We ran r2SCAN on Ni3 S4 Tl2 [Fmmm] and found that its density is 6.33 g/cm³, its energy above competing phases is -15 meV/atom and its cohesive energy is 3.81 eV/atom.
Experiment gives Eu1 In2 P2 (P63/mmc) a density of 5.799 g/cm³ (hexagonal, single crystal, 90 K, X-ray density from lattice parameters). When Eu1 In2 P2 [P6₃/mmc] is calculated with r2SCAN+rVV10, the density is 5.84 g/cm³, the energy above competing phases is -44 meV/atom, the cohesive energy is 3.75 eV/atom and the states at Fermi level is 0.03 per eV per atom.
Experiment gives BaI2 (Pnma) a density of 5.15 g/cm³ (C23) and a cohesive energy of 3.426 eV per atom. We ran r2SCAN+rVV10 on BaI2 [Pnma] and found that its density is 4.53 g/cm³, its energy above competing phases is 39 meV/atom and its cohesive energy is 3.77 eV/atom.
We ran r2SCAN+rVV10 on Ca3PbSe4 [I4/mmm] and found that its density is 5.00 g/cm³, its energy above competing phases is 14 meV/atom and its cohesive energy is 4.48 eV/atom.
When Cs3 Nb1 Sb2 Sn3 [Cmcm] is calculated with r2SCAN, the density is 4.79 g/cm³, the cohesive energy is 2.83 eV/atom and the states at Fermi level is 0.238 per eV per atom.
We ran r2SCAN on Al2 Mg2 O5 [P2₁] and found that its density is 2.72 g/cm³ and its cohesive energy is 5.83 eV/atom.
We ran r2SCAN+rVV10 on Bi1 Ca1 Cl1 O2 [P2₁/m] and found that its density is 5.41 g/cm³, its energy above competing phases is 18 meV/atom and its cohesive energy is 4.60 eV/atom.
When B1 Bi1 F6 [P4/nmm] is calculated with r2SCAN, the density is 4.65 g/cm³ and the cohesive energy is 4.52 eV/atom.
We ran PBE on Au3 Ge1 Tl1 [P4mm] and found that its density is 12.41 g/cm³, its energy above competing phases is -4 meV/atom, its cohesive energy is 2.99 eV/atom and its states at Fermi level is 0.30 per eV per atom.
We ran r2SCAN+rVV10 on As1 Cs2 In3 [P6/mmm] and found that its density is 4.83 g/cm³, its cohesive energy is 2.42 eV/atom and its states at Fermi level is 0.29 per eV per atom.
As measured, Sn1 Te1 U1 (P4/nmm) has a density of 9.7 g/cm³ (tetragonal, calculated from X-ray cell). When Sn1 Te1 U1 [P4/nmm] is calculated with r2SCAN+rVV10, the density is 9.46 g/cm³, the energy above competing phases is -11 meV/atom, the cohesive energy is 4.74 eV/atom and the states at Fermi level is 0.94 per eV per atom.
We ran r2SCAN+rVV10 on Cl6 K1 Pa1 [F4̄3m] and found that its density is 3.06 g/cm³, its energy above competing phases is 18 meV/atom and its cohesive energy is 4.18 eV/atom.
When H2 Pd1 Zr2 [I4/mmm] is calculated with PBE, the density is 7.42 g/cm³, the cohesive energy is 4.69 eV/atom and the states at Fermi level is 0.63 per eV per atom.
We ran optB86b-vdW on B1 Cl1 O3 Si1 [R3̄] and found that its density is 2.02 g/cm³.
We ran r2SCAN+U on V7O8 [P-1] and found that its density is 5.21 g/cm³.
We ran r2SCAN+rVV10 on chalcopyrite-type CuPN₂ and found that its density is 5.36 g/cm³, its energy above competing phases is -14 meV/atom and its cohesive energy is 4.64 eV/atom.
We ran r2SCAN on NiAs-type PtSb and found that its density is 12.59 g/cm³, its energy above competing phases is 12 meV/atom, its cohesive energy is 4.54 eV/atom and its states at Fermi level is 0.45 per eV per atom.
When C4 Fe1 Sc3 [Immm] is calculated with r2SCAN, the density is 4.42 g/cm³, the energy above competing phases is -17 meV/atom, the cohesive energy is 6.40 eV/atom and the states at Fermi level is 0.25 per eV per atom.
When Mn3GeTe2 [R-3m] is calculated with r2SCAN, the density is 6.31 g/cm³, the energy above competing phases is 142 meV/atom, the cohesive energy is 3.32 eV/atom and the states at Fermi level is 0.20 per eV per atom.
In experiments on Ba1 Cu2 Ge1 Se4 (trigonal, P31), the density is 5.451 g/cm³ (from X-ray cell). When Ba1 Cu2 Ge1 Se4 [P2/c] is calculated with r2SCAN, the density is 5.07 g/cm³, the energy above competing phases is 130 meV/atom and the cohesive energy is 3.70 eV/atom.
When K3NiF6 [C2/m] is calculated with r2SCAN+U, the density is 3.00 g/cm³.
Measurements on Cd1 Cs1 Te3 Tm1 (Cmcm) find a density of 6.036 g/cm³ (orthorhombic, X-ray density). We ran r2SCAN on Cd1 Cs1 Te3 Tm1 [Cmcm] and found that its density is 5.85 g/cm³ and its energy above competing phases is -14 meV/atom.
When Hf2 N1 Ti1 [Amm2] is calculated with r2SCAN, the density is 10.81 g/cm³, the energy above competing phases is 28 meV/atom, the cohesive energy is 6.61 eV/atom and the states at Fermi level is 0.43 per eV per atom.
We ran r2SCAN+U+rVV10 on Cl6 Fe1 W1 [C2/c] and found that its density is 3.89 g/cm³ and its energy above competing phases is -10 meV/atom.
Measurements on Li2Sb (Mg2Ga type, P-62c) find a density of 3.79 g/cm³ (directly measured density). We ran PBEsol on Li2Sb [Pmmn] and found that its density is 3.95 g/cm³ and its states at Fermi level is 0.14 per eV per atom.
We ran r2SCAN on Co3 Hf1 [Pm3̄m] and found that its density is 11.61 g/cm³, its energy above competing phases is 156 meV/atom, its cohesive energy is 5.22 eV/atom and its states at Fermi level is 1.04 per eV per atom.
When Bi1 Cs1 O2 [P2₁/c] is calculated with r2SCAN, the density is 6.62 g/cm³, the energy above competing phases is 44 meV/atom and the cohesive energy is 3.57 eV/atom.
We ran r2SCAN on Fe1 I1 K2 O6 [P3̄1c] and found that its density is 4.06 g/cm³, its energy above competing phases is 27 meV/atom and its cohesive energy is 3.70 eV/atom.
When Pd4H3 [Pm-3m] is calculated with r2SCAN, the density is 10.56 g/cm³ and the states at Fermi level is 0.27 per eV per atom.
We ran r2SCAN on Ag1 P2 Rb1 Si1 [Fmmm] and found that its density is 3.38 g/cm³ and its cohesive energy is 3.34 eV/atom.
We ran rev-vdW-DF2 on Li2Sr2LaN3 [P3m1] and found that its density is 4.00 g/cm³ and its states at Fermi level is 0.763 per eV per atom.
When Ag1 K1 O2 [Pmmm] is calculated with r2SCAN, the density is 4.75 g/cm³, the energy above competing phases is -49 meV/atom and the cohesive energy is 3.13 eV/atom.